Calculated properties

intermetallic Mo2Cr (Cmcm)
functional: r²SCAN
NN Mo–Cr separation: 2.61 Å
closest Mo–Mo contact distance: 2.66 Å

PdInTiTe3 (P21/m)
functional: r²SCAN+rVV10
NN Pd–Te separation: 2.64 Å
NN Ti–Te separation: 2.74 Å
NN In–Te separation: 3.20 Å

Ba2NdRuO6 (Fm-3m)
functional: r²SCAN
NN Ru–O separation: 1.95 Å
NN Nd–O separation: 2.31 Å
NN Ba–O separation: 3.02 Å

InIr4Se8 (indium iridium selenide) (F-43m)
functional: r²SCAN
NN Ir–Se separation: 2.47 Å
NN In–Se separation: 2.62 Å

Ca5Rh19P12 (P-62m)
functional: r²SCAN
NN Rh–P separation: 2.27 Å
NN Ca–P separation: 2.95 Å

La4Cu3Si (lanthanum copper silicide) (Pmm2)
functional: r²SCAN
NN Cu–Si separation: 2.51 Å
closest Cu–Cu contact distance: 2.52 Å
NN La–Cu separation: 3.07 Å
NN La–Si separation: 3.14 Å

BaSrCdAsP (Cmc2_1)
functional: r²SCAN+rVV10
NN Cd–P separation: 2.64 Å
NN Cd–As separation: 2.84 Å
NN Sr–P separation: 2.99 Å
NN Ba–P separation: 3.19 Å

Na2MoO2F4·H2O (P2_12_12_1)
functional: r²SCAN+rVV10
NN O–H separation: 0.97 Å
NN Mo–O separation: 1.70 Å
NN Mo–F separation: 1.92 Å
NN Na–F separation: 2.22 Å